* cubic AlCuHfIr (F-43m): DFT-LDA unit cell volume (16 atoms) 235.9 Å³, volume per atom 14.74 Å³
* tetragonal HfZn4Zr3 (P4/mmm): DFT (r2SCAN) cell volume 145.3 Å³, number of formula units Z 1